Simulation summary

| crystal | symmetry | case | measured | functional | remark | result |
|---|---|---|---|---|---|---|
| CaSc2TiO6 | R3 | Ti vacancy | - | r2SCAN with HSE06 band edges | - | transition level above valence band (+4/+3) 0.56 eV; transition level below conduction band (+4/+3) 4.65 eV; transition level above valence band (+1/0) 1.25 eV; transition level below conduction band (+1/0) 3.95 eV; transition level above valence band (-3/-4) 2.20 eV; transition level below conduction band (-3/-4) 3.01 eV |
| Cs2Na2IrO4 | No. 12 | - | - | r²SCAN | - | highest phonon frequency 718 cm-1; mean phonon frequency 238 cm-1; Debye temperature of the mean phonon frequency 457 K; widest phonon gap 132 cm-1; zero point energy 44.3 meV/atom; isochoric specific heat at 298 K 0.342 J/(g K) |
| Zr2Si2TeSe | No. 99 | -1% equibiaxial strain in (110) | - | HSE | - | lowest optical phonon at the zone centre (negative if imaginary) 90.48 cm⁻¹ |
| B20 CoSi | P213 | electrons | - | HSE06 + spin-orbit coupling | - | Seebeck coefficient at 300 K (doping 1e+18 per cm³) -2 μV/K; Seebeck coefficient at 300 K (doping 1e+19 per cm³) -5 μV/K; Seebeck coefficient at 300 K (doping 1e+20 per cm³) -35 μV/K; Seebeck coefficient at 300 K (doping 1e+21 per cm³) -34 μV/K |
| MnIrCuZn | No. 216 | - | - | PET-OMat-S (machine-learned potential) | not the ground state | elastic constant C11 147.2 GPa; elastic constant C12 169.8 GPa; elastic constant C44 94.56 GPa |
| K2NpGeTe4 | No. 10 | - | - | r2SCAN+rVV10 shifted to the HSE06 gap | - | refractive index at 589 nm (perpendicular to the ab plane) 2.88; refractive index at 589 nm (along a) 3.51; refractive index at 589 nm (along b) 3.69 |
| Na2InVF6 | No. 1 | - | - | r2SCAN+U shifted to the HSE06 gap | - | refractive index at long wavelengths 1.59; electronic permittivity 2.52; refractive index at 589 nm 1.62; birefringence at long wavelengths 0.010; birefringence at 589 nm 0.016; Abbe number 27 |
| Li2SrSiO4 | No. 152 | - | - | r²SCAN | - | energy of formation -2.90 eV per atom |
| Mg2Ni2Sn | No. 15 | - | - | r²SCAN | - | mean Bader charge (Mg) 1.57 e; mean Bader charge (Ni) -1.22 e; mean Bader charge (Sn) -0.71 e |
| ordered Sn0.2Ge0.1Si0.7 | No. 160 | - | - | r²SCAN | doubtful: the gap is so narrow that the bands may be inverted | mean electron mass 0.30 electron masses |
| TaMnRuAl | No. 99 | - | - | r²SCAN | - | electrons per atom (filled shells, Al 3p) 2.3; band centre from the Fermi level (filled shells, Al 3p) -3.76 eV |
| ZrCo2P2 | I4/mmm | - | - | BLYP | - | energy of formation -0.72 eV per atom |
| antifluorite Mg2Sn | - | - | a = 6.75 Å (300 K) | BLYP | - | lattice constant a 6.883 Å |
| AgAlSe2 | P-4m2 | holes | - | HSE06 + spin-orbit coupling | - | Seebeck coefficient at 300 K (doping 1e+18 per cm³) 517 μV/K; Seebeck coefficient at 300 K (doping 1e+19 per cm³) 333 μV/K; Seebeck coefficient at 300 K (doping 1e+20 per cm³) 196 μV/K; Seebeck coefficient at 300 K (doping 1e+21 per cm³) 103 μV/K |
| monoclinic AgSCN | - | (10-1)-oriented surface, S-terminated, with C beneath | - | r²SCAN | - | outer atoms move out from slab middle (S) 0.06 Å |
| ordered Li3As0.5P0.5 | No. 187 | - | - | r²SCAN | - | energy above hull 3 meV/atom; cohesive energy 2.77 eV/atom; density 2.00 g/cm³ |
| MgScZrN3 | No. 63 | - | - | AFQMC on cohesion (with the RPA's size correction) | - | cohesive energy by AFQMC 6.09 eV per atom; share of the cohesive energy that comes from correlation 39 % |
| Zn3Cd2In2S8 | F222 | -2.4% biaxial strain in the (001) plane | - | GGA-PBEsol | - | energy relative to the unstrained cell 5.743 meV/atom; mean in-plane stress, positive in tension -1.751 GPa |
| Ag5BiS4 | Immm | - | - | r²SCAN | - | energy above hull 71 meV/atom; cohesive energy 2.98 eV/atom; density 6.74 g/cm³; formation energy with spin-orbit coupling -0.100 eV/atom |
| Ni5AgCu4Bi2 | No. 8 | - | - | GGA-PBEsol | - | calculated band gap 0.00 eV |
| C12H16N6NiO2S2 | No. 2 | - | - | r2SCAN+rVV10 | - | mean electron mass 6.00 electron masses |
| CsBeBr3 | No. 12 | - | - | r2SCAN+rVV10 | - | electrons per atom (filled shells, Cs 5p) 6.0; band centre from the valence band top (filled shells, Cs 5p) -6.38 eV; electrons per atom (filled shells, Br 4p) 5.4; band centre from the valence band top (filled shells, Br 4p) -1.22 eV |
| Co2Ni5 | No. 15 | - | - | r²SCAN | - | field gradient Vzz (Co) -0.59 ×10²¹ V/m²; field gradient's asymmetry (Co) 0.51; quadrupole coupling size (Co) 5.96 MHz; highest NQR line (Co) 1.24 MHz |
| Pt2CoGa | No. 139 | - | - | r²SCAN | - | elastic constant (C11) 292 GPa; elastic constant (C12) 188 GPa; elastic constant (C13) 163 GPa; elastic constant (C33) 304 GPa; elastic constant (C44) 81.7 GPa; elastic constant (C66) 138 GPa |
| Ca2TiO4 | No. 62 | Cl_O defect, 8d site (0.16, 0.54, 0.28) | - | r2SCAN with HSE06 band edges | - | zero phonon line (hole capture at charge 0) 4.39 eV; relaxation energy (hole capture at charge 0) 1.16 eV; mean phonon energy (hole capture at charge 0) 69 meV; lower bound on the Huang Rhys factor (hole capture at charge 0) 16.9; classical barrier to nonradiative capture (hole capture at charge 0) 2.24 eV; emission peak if radiative (hole capture at charge 0) 3.23 eV |
| AuScGeS3 | Cmcm | - | - | r²SCAN | - | nearest neighbours (Au–S) 2.33 Å; nearest neighbours (Ge–S) 2.51 Å; nearest neighbours (Sc–S) 2.58 Å |
| PdInSb | F-43m | - | - | HSE | - | calculated band gap with spin-orbit coupling 0.00 eV |
| Rh2CuSb | I4/mmm | - | - | r²SCAN | - | mean Bader charge (Rh) -0.44 e; mean Bader charge (Cu) 0.25 e; mean Bader charge (Sb) 0.63 e |
| NaBeAsO4 | No. 82 | - | - | r²SCAN | - | mean electron mass 0.54 electron masses |
| Ti4PdZn5 | No. 123 | - | - | r²SCAN | - | nearest neighbours (Pd–Zn) 2.61 Å; nearest neighbours (Ti–Zn) 2.69 Å |
| MgTe2F10 | No. 72 | - | - | r2SCAN+rVV10 | - | volume 13.5 Å³ per atom |
| filled skutterudite ThFe4P12 | - | electrons as charge carriers | - | r2SCAN + spin-orbit coupling | The undoped crystal's own electrons and holes change the coefficient by 10 μV/K or more up to 10¹⁸ per cm³ at 600 K and up to 10¹⁹ at 900 K, and the second set's often at heavier doping and lower temperature too. Those values, of which some even have their sign reversed, hang on the gap, and on giving electrons and holes the same relaxation time. r2SCAN usually makes a gap too narrow. HSE06 gives these bands a gap of 1.05 eV | highest power factor over relaxation time (300 K) 29 ×10¹⁰ W/(m K² s); highest power factor over relaxation time (600 K) 56 ×10¹⁰ W/(m K² s); highest power factor over relaxation time (900 K) 70 ×10¹⁰ W/(m K² s) |